## PtCuF6 (P-1), temperature: 300
Boltzmann equation in the hybrid HSE06 results
remark: without scattering by spins
average κL at 300 K (HSE06, BTE): 2.94 W m-1 K-1
lowest principal lattice thermal conductivity κ_lat at T = 300 K with the HSE06 hybrid functional: 1.90 W m-1 K-1
ratio of the largest to the smallest principal lattice thermal conductivity at 300 K calculated with the HSE06 hybrid functional: 2